intermetallic MnPdAl (P63/mmc) was studied in r2SCAN, where its total magnetic moment equals 4.02 μB/formula unit.
Within r2SCAN, intermetallic ScPtIn (P-62m) is found to have a magnetic moment of 0.00 μB/formula unit.